Computed values

trigonal AuRb2 (space group P-3m1) by r2SCAN+rVV10 => cell volume 167.7 Å³, number of atoms in the cell 3, volume per atom 55.91 Å³
rhombohedral LiNaGeTeO6 (space group R3) by GGA-PBEsol => cell volume (hexagonal axes) 355.1 Å³, number of atoms in the cell 30
monoclinic SiGe3O8 (space group C2) by GGA-PBE => cell volume 372.6 Å³, number of atoms in the cell 24, volume per atom 15.52 Å³
bcc Fe by r2SCAN+rVV10 => cell volume (2 atoms) 23.32 Å³
orthorhombic Ta2AlLaO8 (space group Imm2) by PET-OMat-S (machine-learned potential) => cell volume 322.2 Å³, number of atoms in the cell 24
ZrHfO4 (space group P2_1/c) by GGA-PBEsol => cell volume 151.1 Å³, number of atoms in the cell 12
Zn4Sn3GeN8 (space group P1) by r²SCAN => cell volume 207.4 Å³, number of formula units Z 1
monoclinic CuSrSbOSe2 (space group P2_1/m) by r2SCAN+rVV10 => cell volume 249.6 Å³, number of formula units Z 2
rhombohedral GeSc2TiO6 (space group R3) by MACE-MPA-0 (machine-learned potential) => cell volume (hexagonal axes) 366.3 Å³, number of formula units Z 3, volume per atom 12.21 Å³
Sm6ReO12 (space group R-3) by r²SCAN => cell volume (hexagonal axes, 57 atoms) 825.9 Å³
Nd3CuO6 (space group C2/m) by r²SCAN => cell volume 307.4 Å³, number of formula units Z 2
orthorhombic Ga2HgPdLa (space group F222) by GGA-PBEsol => cell volume (20 atoms) 407.7 Å³
SnGe2O6 (space group P321) by r²SCAN => cell volume (27 atoms) 271.6 Å³
defect chalcopyrite In2ZnTe4 by r²SCAN => cell volume (Z = 2) 481.0 Å³, volume per atom 34.36 Å³
orthorhombic SnAg2Ca (space group Pmmn) by r²SCAN => cell volume 181.5 Å³, number of formula units Z 2
Ag2SiO3 (space group Cmcm) by GGA-PBEsol => cell volume 342.6 Å³, number of atoms in the cell 24, volume per atom 14.27 Å³